According to r²SCAN, Gd₂N₃Y (P3̄m1) has a 5d-projected local density of states at the Fermi level per eV per gadolinium atom of 0.009, a 4f-projected local density of states at the Fermi level per eV per gadolinium atom of 0.002, a 4d-projected local density of states at the Fermi level per eV per yttrium atom of 0.007 and a 2p-projected local density of states at the Fermi level per eV per nitrogen atom of 0.021.
According to r²SCAN, Au₆Sn₅Sr₃ (Pmmn) has a 4d-projected local density of states at the Fermi level per eV per strontium atom of 0.39, a 5d-projected local density of states at the Fermi level per eV per gold atom of 0.094, a 5s-projected local density of states at the Fermi level per eV per tin atom of 0.043 and a 5p-projected local density of states at the Fermi level per eV per tin atom of 0.49.
According to r²SCAN, Ca2ZnGa (P4/mmm) has a 3d-projected local density of states at the Fermi level per eV per calcium atom of 0.34, a 3d-projected local density of states at the Fermi level per eV per zinc atom of 0.006, a 4s-projected local density of states at the Fermi level per eV per gallium atom of 0.023 and a 4p-projected local density of states at the Fermi level per eV per gallium atom of 0.66.
At the r²SCAN level, Cu₂HfPt₈ (C2/m) shows a 5d-projected local density of states at the Fermi level per eV per hafnium atom of 0.25, a 5d-projected local density of states at the Fermi level per eV per platinum atom of 0.82 and a 3d-projected local density of states at the Fermi level per eV per copper atom of 0.18.
According to r²SCAN, LaMgSn2 (P4/mmm) has a 5d-projected local density of states at the Fermi level per eV per lanthanum atom of 0.66, a 4f-projected local density of states at the Fermi level per eV per lanthanum atom of 0.17, a 5s-projected local density of states at the Fermi level per eV per tin atom of 0.065 and a 5p-projected local density of states at the Fermi level per eV per tin atom of 0.50.
According to r²SCAN, GeMnPt (P6̄m2) has a 3d-projected local density of states at the Fermi level per eV per manganese atom of 0.38, a 5d-projected local density of states at the Fermi level per eV per platinum atom of 0.18, a 4s-projected local density of states at the Fermi level per eV per germanium atom of 0.048 and a 4p-projected local density of states at the Fermi level per eV per germanium atom of 0.28.
At the r²SCAN level, Sc3Au2Al3 (P-62m) shows a 3d-projected local density of states at the Fermi level per eV per scandium atom of 0.68, a 5d-projected local density of states at the Fermi level per eV per gold atom of 0.072 and a 3p-projected local density of states at the Fermi level per eV per aluminum atom of 0.34.
At the r²SCAN level, AgLa (Cmcm) shows a 5d-projected local density of states at the Fermi level per eV per lanthanum atom of 1.29, a 4f-projected local density of states at the Fermi level per eV per lanthanum atom of 0.14 and a 4d-projected local density of states at the Fermi level per eV per silver atom of 0.041.
According to r²SCAN, Ag₉BaPd₃ (C2/m) has a 5d-projected local density of states at the Fermi level per eV per barium atom of 0.37, a 4d-projected local density of states at the Fermi level per eV per palladium atom of 0.24 and a 4d-projected local density of states at the Fermi level per eV per silver atom of 0.039.
At the r²SCAN level, BaCaCoLa₂ (P4/mmm) shows a 5d-projected local density of states at the Fermi level per eV per barium atom of 1.04, a 3d-projected local density of states at the Fermi level per eV per calcium atom of 0.45, a 5d-projected local density of states at the Fermi level per eV per lanthanum atom of 0.79, a 4f-projected local density of states at the Fermi level per eV per lanthanum atom of 0.089 and a 3d-projected local density of states at the Fermi level per eV per cobalt atom of 0.46.
According to r²SCAN, CuGa₂Rh₄Y (P4/mmm) has a 4d-projected local density of states at the Fermi level per eV per yttrium atom of 0.15, a 4d-projected local density of states at the Fermi level per eV per rhodium atom of 0.57, a 3d-projected local density of states at the Fermi level per eV per copper atom of 0.25, a 4s-projected local density of states at the Fermi level per eV per gallium atom of 0.020 and a 4p-projected local density of states at the Fermi level per eV per gallium atom of 0.16.
At the r²SCAN level, Ca3Pd2Au2Ge4 (Immm) shows a 3d-projected local density of states at the Fermi level per eV per calcium atom of 0.41, a 4d-projected local density of states at the Fermi level per eV per palladium atom of 0.39, a 5d-projected local density of states at the Fermi level per eV per gold atom of 0.087, a 4s-projected local density of states at the Fermi level per eV per germanium atom of 0.044 and a 4p-projected local density of states at the Fermi level per eV per germanium atom of 0.55.
According to r²SCAN, ZrRhAu2 (I-4m2) has a 4d-projected local density of states at the Fermi level per eV per zirconium atom of 0.56, a 4d-projected local density of states at the Fermi level per eV per rhodium atom of 0.24 and a 5d-projected local density of states at the Fermi level per eV per gold atom of 0.054.
At the r2SCAN+rVV10 level, Ba2SnGeSe5 (Cmc21) shows a 5d-projected local density of states at the Fermi level per eV per barium atom of 0.055, a 5s-projected local density of states at the Fermi level per eV per tin atom of 0.48, a 5p-projected local density of states at the Fermi level per eV per tin atom of 0.10, a 4s-projected local density of states at the Fermi level per eV per germanium atom of 0.068, a 4p-projected local density of states at the Fermi level per eV per germanium atom of 0.10 and a 4p-projected local density of states at the Fermi level per eV per selenium atom of 0.25.
At the r²SCAN level, Au₃BiSi (Imma) shows a 5d-projected local density of states at the Fermi level per eV per gold atom of 0.083, a 3p-projected local density of states at the Fermi level per eV per silicon atom of 0.40, a 6s-projected local density of states at the Fermi level per eV per bismuth atom of 0.009 and a 6p-projected local density of states at the Fermi level per eV per bismuth atom of 0.30.
At the r²SCAN level, Ag₂LaSn₂ (P2₁/m) shows a 5d-projected local density of states at the Fermi level per eV per lanthanum atom of 0.66, a 4f-projected local density of states at the Fermi level per eV per lanthanum atom of 0.12, a 4d-projected local density of states at the Fermi level per eV per silver atom of 0.079, a 5s-projected local density of states at the Fermi level per eV per tin atom of 0.045 and a 5p-projected local density of states at the Fermi level per eV per tin atom of 0.45.
At the r²SCAN level, Mn₁₂Th (I4̄m2) shows a 6d-projected local density of states at the Fermi level per eV per thorium atom of 1.75, a 5f-projected local density of states at the Fermi level per eV per thorium atom of 0.21 and a 3d-projected local density of states at the Fermi level per eV per manganese atom of 0.44.
At the r²SCAN level, BaAg4Ga2 (Cmmm) shows a 5d-projected local density of states at the Fermi level per eV per barium atom of 0.55, a 4d-projected local density of states at the Fermi level per eV per silver atom of 0.053, a 4s-projected local density of states at the Fermi level per eV per gallium atom of 0.060 and a 4p-projected local density of states at the Fermi level per eV per gallium atom of 0.62.
At the r²SCAN level, MgRu₃Sc₄ (P4/mmm) shows a 3d-projected local density of states at the Fermi level per eV per scandium atom of 0.45 and a 4d-projected local density of states at the Fermi level per eV per ruthenium atom of 0.26.
According to r²SCAN, La5Ir2Au2 (Cmce) has a 5d-projected local density of states at the Fermi level per eV per lanthanum atom of 1.16, a 4f-projected local density of states at the Fermi level per eV per lanthanum atom of 0.12, a 5d-projected local density of states at the Fermi level per eV per iridium atom of 0.22 and a 5d-projected local density of states at the Fermi level per eV per gold atom of 0.083.
According to r2SCAN+rVV10, BiNiPt (P3̄m1) has a 3d-projected local density of states at the Fermi level per eV per nickel atom of 0.98, a 5d-projected local density of states at the Fermi level per eV per platinum atom of 0.29, a 6s-projected local density of states at the Fermi level per eV per bismuth atom of 0.027 and a 6p-projected local density of states at the Fermi level per eV per bismuth atom of 0.37.
According to r²SCAN, AlBaGe₂Zn (I4̄m2) has a 5d-projected local density of states at the Fermi level per eV per barium atom of 0.23, a 3d-projected local density of states at the Fermi level per eV per zinc atom of 0.020, a 3p-projected local density of states at the Fermi level per eV per aluminum atom of 0.079, a 4s-projected local density of states at the Fermi level per eV per germanium atom of 0.031 and a 4p-projected local density of states at the Fermi level per eV per germanium atom of 0.55.
At the r²SCAN level, Al₅Rh₆Zr (Cmmm) shows a 4d-projected local density of states at the Fermi level per eV per zirconium atom of 0.26, a 4d-projected local density of states at the Fermi level per eV per rhodium atom of 0.34 and a 3p-projected local density of states at the Fermi level per eV per aluminum atom of 0.16.
According to r²SCAN, MnSc₂Si₂Ti (P4̄m2) has a 3d-projected local density of states at the Fermi level per eV per scandium atom of 0.67, a 3d-projected local density of states at the Fermi level per eV per titanium atom of 0.75, a 3d-projected local density of states at the Fermi level per eV per manganese atom of 0.55 and a 3p-projected local density of states at the Fermi level per eV per silicon atom of 0.12.